Calculated properties

Li2ZnMn3O8 in P2_13 was studied in r2SCAN+U, where its principal component of the electric field gradient at the zinc site equals 2.91 ×10²¹ V/m², its EFG asymmetry parameter η at the Zn site equals 0.00, its absolute value of the nuclear quadrupole coupling constant of zinc equals 8.60 MHz, its max. NQR freq. (Zn) equals 2.58 MHz, its principal component of the electric field gradient at the manganese site equals 1.45 ×10²¹ V/m² and its EFG asymmetry parameter η at the Mn site equals 0.75. Within r2SCAN, La6CoRh2 in P2_1/c is found to have a principal component of the electric field gradient at the cobalt site of 4.03 ×10²¹ V/m², an EFG asymmetry parameter η at the Co site of 0.83, an absolute value of the nuclear quadrupole coupling constant of cobalt of 41.0 MHz, a max. NQR freq. (Co) of 8.13 MHz, a principal component of the electric field gradient at the rhodium site of -10.7 ×10²¹ V/m² and an EFG asymmetry parameter η at the Rh site of 0.07. Au2ZrGe in P4/mmm was studied in r2SCAN, where its principal component of the electric field gradient at the zirconium site equals 4.87 ×10²¹ V/m², its EFG asymmetry parameter η at the Zr site equals 0.00, its absolute value of the nuclear quadrupole coupling constant of zirconium equals 20.7 MHz, its max. NQR freq. (Zr) equals 6.21 MHz, its principal component of the electric field gradient at the germanium site equals 23.9 ×10²¹ V/m² and its EFG asymmetry parameter η at the Ge site equals 0.00.